Calculated properties

ZrIrCoZn (space group F-43m) by PBEsol+DMFT -> electronic heat capacity coefficient 2.204 mJ/(mol K²)
FeZrBC (space group P4/nmm) by PBEsol+DMFT (remark: not the ground state) -> electronic heat capacity coefficient 13.592 mJ/(mol K²)
Zn₂LiRu (space group P4/mmm) by PBEsol+DMFT -> electronic heat capacity coefficient 3.876 mJ/(mol K²)
Ni₉HfGe₂ (space group P4/mmm) by r2SCAN -> energy above the ground-state hull 15 meV atom⁻¹, cohesion energy 4.98 eV atom⁻¹, DOS at the Fermi level 0.41 per eV per atom, band-structure Sommerfeld coefficient γ_band 11.6 mJ/(mol K²), ρ_calc 10.21 g/cm³, E_form (SOC) -0.316 eV atom⁻¹
amorphous Si75Al16B9 oxynitride with 55% N by r2SCAN+rVV10 (remark: a learned potential made the glass) -> phonon entropy S_ph (T = 300 K) 1.36 k_B per atom, zero-point energy (ZPE) 109 meV atom⁻¹
glassy Zr–Ni (66.7 at.% Zr and 33.3 at.% Ni) by r2SCAN (remark: a learned potential made the glass) -> DOS at the Fermi level 0.96 per eV per atom, unrenormalised electronic heat capacity coefficient 2.8 ×10⁻⁴ k_B/K per atom
PdNi₂Ca (space group R3̄m) by r2SCAN -> energy above the ground-state hull 67 meV atom⁻¹, cohesion energy 4.14 eV atom⁻¹, DOS at the Fermi level 0.62 per eV per atom, band-structure Sommerfeld coefficient γ_band 5.88 mJ/(mol K²), ρ_calc 7.03 g/cm³
SnZrAu₂ (space group P4/mmm) by r2SCAN -> energy above the ground-state hull 92 meV atom⁻¹, cohesion energy 4.36 eV atom⁻¹, DOS at the Fermi level 0.56 per eV per atom, band-structure Sommerfeld coefficient γ_band 5.28 mJ/(mol K²), ρ_calc 12.73 g/cm³, E_form (SOC) -0.421 eV atom⁻¹
MnZr₃Sc₃Sb₂ (space group P6̄2m) by PBEsol+DMFT -> electronic heat capacity coefficient 44.325 mJ/(mol K²)
Ga₂Co₂₁B₆ (space group Fm3̄m) by PBEsol+DMFT at 600 K with a fixed double counting -> share of the density of states projected onto magnetic ions at the poorer gap edge in dynamical mean-field theory (0 if there is no gap or a wide band sets it) 0.00 %, electronic heat capacity coefficient by DMFT 216.3 mJ/(mol K²)
VZrB₄ (space group Immm) by PBEsol+DMFT -> electronic heat capacity coefficient 6.738 mJ/(mol K²)
Zn₃Pd₂Ti (space group P4mm) by PBEsol+DMFT -> electronic heat capacity coefficient 18.000 mJ/(mol K²)
NbSnScO₆ (space group P4₂nm) by r2SCAN -> vibrational entropy S_vib at T = 50 K 7.2 J/(mol K), vibrational entropy S_vib at T = 100 K 32.4 J/(mol K), vibrational entropy S_vib at T = 200 K 98.1 J/(mol K), vibrational entropy S_vib at T = 298 K 158.4 J/(mol K), vibrational entropy S_vib at T = 600 K 292.5 J/(mol K), vibrational entropy S_vib at T = 1000 K 401.4 J/(mol K)
Ru₃Ti₂Ge (space group Cmmm) by r2SCAN -> energy above the ground-state hull 60 meV atom⁻¹, cohesion energy 6.08 eV atom⁻¹, DOS at the Fermi level 0.11 per eV per atom, band-structure Sommerfeld coefficient γ_band 1.56 mJ/(mol K²), ρ_calc 9.29 g/cm³
InPt₇Ge₂ (space group I4/mmm) by r2SCAN -> energy above the ground-state hull 4 meV atom⁻¹, cohesion energy 5.43 eV atom⁻¹, DOS at the Fermi level 0.34 per eV per atom, band-structure Sommerfeld coefficient γ_band 8.1 mJ/(mol K²), ρ_calc 16.47 g/cm³, E_form (SOC) -0.395 eV atom⁻¹
CuV₃Ta₂ (space group P6₃/mmc) by r2SCAN -> energy above the ground-state hull 58 meV atom⁻¹, cohesion energy 5.68 eV atom⁻¹, DOS at the Fermi level 0.81 per eV per atom, band-structure Sommerfeld coefficient γ_band 11.46 mJ/(mol K²), ρ_calc 11 g/cm³, E_form (SOC) -0.047 eV atom⁻¹